Task: estimate the r²SCAN+rVV10 result for barium monoferrite (BaFe2S4) (I4/m, tetragonal).
Answer: largest atomic magnetic moment 3.12 Bohr magnetons and saturation magnetisation μ_0M_s 0.00 T

Task: estimate the DFT-r2SCAN result for tetragonal Bi-2212 (I4/mmm, tetragonal).
Answer: largest atomic magnetic moment 0.32 Bohr magnetons, saturation magnetisation μ_0M_s 0.00 T, magnitude of the spin polarization at the Fermi level 0.0 % and energetic preference for ferromagnetism over the lowest-lying alternative ordering -13 meV per magnetic atom

Task: estimate the r²SCAN+U result for monoclinic Na5Fe4(O2)(PO4)5 (C2, monoclinic).
Answer: largest atomic magnetic moment 3.94 Bohr magnetons, saturation magnetisation μ_0M_s 0.00 T and energetic preference for ferromagnetism over the lowest-lying alternative ordering -31 meV per magnetic atom

Q: What does r²SCAN+U give for monoclinic BiCo2F9 (C2, monoclinic)?
A: The largest atomic magnetic moment is 3.10 Bohr magnetons, the saturation magnetisation μ_0M_s is 0.00 T and the energetic preference for ferromagnetism over the lowest-lying alternative ordering is -63 meV per magnetic atom.